{"compound": "barium nickel phosphide (BaNi5P3)", "space_group": "Cmcm", "method": "r²SCAN", "computed band gap [eV]": 0.00}
{"compound": "Tl2Ni(H2P2O7)2·2H2O", "space_group": "P-1", "method": "HSE", "computed band gap [eV]": 5.80}
{"compound": "zinc blende CdSe", "method": "GW (G₀W₀@PBEsol)", "computed band gap [eV]": 1.21, "experiment": "band gap 1.71 eV (zinc blende)"}
{"compound": "I8BrCl3", "space_group": "P1", "system": "(100) in-plane biaxial strain of -2.25%, no out-of-plane cell relaxation", "method": "HSE06+D3(BJ)", "computed band gap [eV]": 2.32}